compound; space group; system; functional; result
SeF6; Im-3m, No. 229; 6 GPa; rev-vdW-DF2; lowest optical phonon frequency at Γ (imaginary shown as negative) -111.5 cm⁻¹
Ta3W2; I4/mmm; -; HSE06; lowest optical phonon frequency at Γ (imaginary shown as negative) 62.60 cm⁻¹
tantalum niobium germanide (TaNbGe); Fmmm, No. 69; in the unit cell of TaNbSi; HSE06; lowest optical phonon frequency at Γ (imaginary shown as negative) 91.43 cm⁻¹
tantalum boride (TaB); Cmcm, No. 63; -; HSEsol; lowest optical phonon frequency at Γ (imaginary shown as negative) 169.1 cm⁻¹
B5N2P2As; I-4m2, No. 119; 5 GPa; r2SCAN; lowest optical phonon frequency at Γ (imaginary shown as negative) 174.9 cm⁻¹
tantalum phosphide (TaP); I4_1md, No. 109; -; MACE-MPA-0 (machine-learned potential); lowest optical phonon frequency at Γ (imaginary shown as negative) 102.2 cm⁻¹
Li7O2Cl3; I4/mmm; -; r2SCAN; "lowest optical phonon frequency at Γ (imaginary shown as negative) 104.7 cm⁻¹; average electronic part of the relative permittivity 2.909; long-wavelength refractive index n∞ averaged over polarisation directions 1.706; linear birefringence (e-ray index minus o-ray index) -0.004"
ordered PbSi0.5Ge1.5; Cm, No. 8; 4 GPa; PBEsol; lowest optical phonon frequency at Γ (imaginary shown as negative) 30.08 cm⁻¹
rubidium sodium tin chloride (RbNaSn2Cl6); R3, No. 146; in the unit cell of KNaSn2Cl6; PBEsol; "lowest optical phonon frequency at Γ (imaginary shown as negative) 46.52 cm⁻¹; average electronic part of the relative permittivity 4.018; long-wavelength refractive index n∞ averaged over polarisation directions 2.004; linear birefringence (e-ray index minus o-ray index) -0.011"
AlSb; F-43m; +2% uniaxial strain along [110]; HSE06; lowest optical phonon frequency at Γ (imaginary shown as negative) 314.1 cm⁻¹
francium gallium bismuth oxide (Fr2Ga2Bi2O); C2/m, No. 12; -; BEEF-vdW; lowest optical phonon frequency at Γ (imaginary shown as negative) 32.21 cm⁻¹
Hf2TiVN2; Pm; -; SevenNet-l3i5 (machine-learned potential); lowest optical phonon frequency at Γ (imaginary shown as negative) 84.95 cm⁻¹
Ga6InAs5Sb2; Imm2, No. 44; +1% equibiaxial strain in (001); PET-OMAD-S (machine-learned potential); lowest optical phonon frequency at Γ (imaginary shown as negative) 34.98 cm⁻¹
In4GeSb2Se; I-42m, No. 121; -; PET-MAD-S 1.6+D3(BJ) (machine-learned potential); lowest optical phonon frequency at Γ (imaginary shown as negative) 37.62 cm⁻¹
Cd2Hg3S5; R3m; -; r2SCAN; lowest optical phonon frequency at Γ (imaginary shown as negative) 18.81 cm⁻¹
ordered Hg0.5Zn0.5Se; R3m, No. 160; -; r2SCAN; lowest optical phonon frequency at Γ (imaginary shown as negative) 17.32 cm⁻¹